DFT results

| Formula | Space group | Functional | Net moment per formula unit [μB] |
|---|---|---|---|
| Be<sub>5</sub>B | P6<sub>3</sub>/mmc, no. 194 | r²SCAN | 0.00 |